Simulation summary

| Compound | Symmetry | Functional | Result |
|---|---|---|---|
| barium cobalt niobium oxide (Ba2CoNbO6) | Fm-3m | PET-OMAD-S (machine-learned potential) | unit-cell volume 493.1 Å³; number of formula units Z 4 |
| IrCu intermetallic | Cmmm | DFT-PBE | unit-cell volume 54.77 Å³; number of formula units Z 2 |
| AlGeHSr | P3m1 | MS2 | unit-cell volume 77.50 Å³; number of atoms in the cell 4 |
| MnCo2Bi intermetallic | Immm | DFT (r2SCAN) | unit-cell volume 114.9 Å³; number of formula units Z 2 |
| gallium oxide (Ga3O4) | P-1 | DFT (r2SCAN) | unit-cell volume (Z = 4) 324.2 Å³ |
| Ti2Co intermetallic | I4/mmm | PET-OMat-S (machine-learned potential) | unit-cell volume (Z = 2) 85.71 Å³; volume per atom 14.29 Å³ |
| CoNiAu2Sn8 intermetallic | Fmmm | MACE-MPA-0 (machine-learned potential) | unit-cell volume 1121 Å³; number of atoms in the cell 48; volume per atom 23.36 Å³ |
| La8Ir3 intermetallic | R-3 | MACE-MPA-0 (machine-learned potential) | unit-cell volume (hexagonal axes, 33 atoms) 1088 Å³ |
| GePZr | P4/nmm | DFT (r2SCAN) | unit-cell volume (6 atoms) 107.8 Å³ |
| Ge4Si4TaW3 | Cm | DFT-PBEsol | unit-cell volume 344.6 Å³; number of atoms in the cell 24; volume per atom 14.36 Å³ |
| hexagonal Br3CdCs | - | DFT (LDA) | unit-cell volume (Z = 2) 317.8 Å³; volume per atom 31.78 Å³ |
| cobalt boride (Co6B) | P2_1/m | DFT (r2SCAN) | unit-cell volume 703.5 Å³; number of formula units Z 10 |
| CN3VW3 | Amm2 | hybrid DFT (HSE06) | unit-cell volume (16 atoms) 155.1 Å³; volume per atom 9.697 Å³ |
| KIO3 | R3c | DFT (r2SCAN) | unit-cell volume (hexagonal axes, 30 atoms) 533.1 Å³; volume per atom 17.77 Å³ |
| Mg2Rh4Si3SnY2 | Cm | PET-OMat-S (machine-learned potential) | unit-cell volume 427.6 Å³; number of formula units Z 2 |
| thorium silver zinc silicide (Th2AgZnSi2) | Pmm2 | r²SCAN+rVV10 | unit-cell volume (Z = 1) 129.7 Å³ |